[anisotropic Eliashberg theory in PBEsol] ReWZr [No. 74]: superconducting transition temperature from anisotropic Eliashberg theory = 0.9 K
[anisotropic Eliashberg theory in PBEsol] Pd₃AgO₃ [No. 25]: superconducting transition temperature from anisotropic Eliashberg theory = 0.0 K
[anisotropic Eliashberg theory in PBEsol] BeSrSi [No. 187]: superconducting transition temperature from anisotropic Eliashberg theory = 1.4 K
[anisotropic Eliashberg theory in PBEsol] LiCaAuSn [F-43m]: superconducting transition temperature from anisotropic Eliashberg theory = 0.0 K